Computed values

## YbEu2CaAs2O (Immm, #71)
HSE06 results
computed direct band gap: 0.19 eV

## Cd4K2Cs2As3P (Cm, #8)
HSE06 results
remark: doubtful: it includes the strain energy of another functional's geometry
formation energy referenced to the P-3m1 phases of CsKCd2P2 and CsKCd2As2: 2.212 meV per atom

## Ga2Au5Cu4 (C2/m, #12)
r2SCAN results
mean Bader charge on copper atoms: 0.25 e
mean Bader charge on gold atoms: -0.43 e
mean Bader charge on gallium atoms: 0.57 e

## bradleyite (Na3MgCO7P), negative charge carriers (e⁻)
r2SCAN + spin-orbit coupling results
thermoelectric power (TEP) at 300 K with doping of 1e+18 per cubic centimetre: -429 μV/K
thermoelectric power (TEP) at 300 K with doping of 1e+19 per cubic centimetre: -236 μV/K
thermoelectric power (TEP) at 300 K with doping of 1e+20 per cubic centimetre: -82 μV/K